Formula	Symmetry	Method	Result
tetragonal CuInTe₂	P4̄m2	PBE+D3(BJ)	unit cell volume 107.9 Å³; number of formula units Z 1
orthorhombic AlBP₂	Pmn2₁	PET-OMat-S (machine-learned potential)	cell volume V 127.2 Å³; number of atoms in the cell 8
CdTiN2	R-3m	MACE-MPA-0 (machine-learned potential)	unit cell volume (hexagonal axes) 139.3 Å³; number of formula units Z 3
orthorhombic NbWMo₂Si₂Ge₆	Imm2	LDA	cell volume 346.8 Å³; number of atoms in the cell 24
orthorhombic Sr₂Bi₂Se₅	Pnma	r²SCAN+rVV10	volume of the unit cell (Z = 4) 1057 Å³
trigonal RhIrPt	P3m1	r²SCAN	volume of the conventional unit cell 43.23 Å³; number of atoms in the cell 3
TcPd9As	Pmmm	r²SCAN	volume of the unit cell 169.3 Å³; number of formula units Z 1
cubic ZrB₁₂	Fm3̄m	GGA-PBEsol	cell volume (52 atoms) 399.4 Å³; volume per atom 7.680 Å³
rhombohedral CoCO₃	R3̄c	r²SCAN	conventional cell volume (hexagonal axes) 277.8 Å³; number of formula units Z 6
rhombohedral Ti₄N₃	R3̄m	GGA-PBEsol	cell volume V (hexagonal axes, 21 atoms) 219.7 Å³
MgCd3O4	P3m1	GGA-PBEsol	volume of the unit cell 243.5 Å³; number of atoms in the cell 16; volume per atom 15.22 Å³
simmonsite (Na₂LiAlF₆)	-	r²SCAN	cell volume (20 atoms) 206.8 Å³
rhombohedral Pb₅S₄Te	R3̄m	PET-OMat-S (machine-learned potential)	cell volume (hexagonal axes) 858.4 Å³; number of formula units Z 3
Li2RhAlO4	P-3m1	optB86b-vdW	unit cell volume 86.63 Å³; number of atoms in the cell 8; volume per atom 10.83 Å³
TaV2C2	R-3m	r²SCAN	unit-cell volume (hexagonal axes) 166.5 Å³; number of atoms in the cell 15; volume per atom 11.10 Å³
Tl3CmCl6	P21/c	r²SCAN+rVV10	volume of the unit cell 623.2 Å³; number of atoms in the cell 20
monoclinic LuWO₄	P2/c	HSE	unit cell volume (Z = 2) 142.5 Å³
monoclinic PbSiS₂Se₂	C2	GGA-PBEsol	volume of the unit cell 323.2 Å³; number of formula units Z 2; volume per atom 26.93 Å³
monoclinic Nb₉Fe₂Ru	C2/m	SevenNet-0 (machine-learned potential)	volume of the conventional unit cell 404.6 Å³; number of formula units Z 2; volume per atom 16.86 Å³
Y3NbO7	Cmcm	GGA-PBEsol	unit-cell volume (Z = 4) 563.4 Å³
cubic LiCo₂Si	Fm3̄m	PET-OMat-S (machine-learned potential)	unit-cell volume (16 atoms) 163.5 Å³
orthorhombic TaIrB₄	Pmma	r²SCAN	unit cell volume (12 atoms) 115.1 Å³; volume per atom 9.590 Å³
hexagonal Ir₄GeSi	P6̄m2	GGA-PBE	cell volume V 86.04 Å³; number of formula units Z 1
trigonal YbBr₂	P3̄m1	MACE-MPA-0+D3(BJ) (machine-learned potential)	unit cell volume (Z = 1) 95.11 Å³; volume per atom 31.70 Å³
tetragonal In₂GaAlN₄	I4̄	SCAN	cell volume 207.7 Å³; number of formula units Z 2
trigonal Ga₂ZrS₄	P3m1	r²SCAN+rVV10	unit cell volume 156.5 Å³; number of atoms in the cell 7
HfWO5	I4mm	MACE-MPA-0 (machine-learned potential)	volume of the unit cell (14 atoms) 279.5 Å³; volume per atom 19.97 Å³
monoclinic HfZr₂TiO₈	C2/m	MACE-MPA-0 (machine-learned potential)	cell volume 300.0 Å³; number of formula units Z 2
cubic ScAuZn₂	Fm3̄m	r²SCAN+SOC	unit cell volume (16 atoms) 255.7 Å³
Cs4AuCl3	P4/mmm	r²SCAN+rVV10	cell volume V (Z = 1) 278.4 Å³
orthorhombic CsSCN	Pnma	vdW-DF-cx	volume of the unit cell (16 atoms) 411.7 Å³; volume per atom 25.73 Å³
tetragonal K₂Mg₂PAs	P4mm	GGA-PBEsol	unit cell volume 152.7 Å³; number of formula units Z 1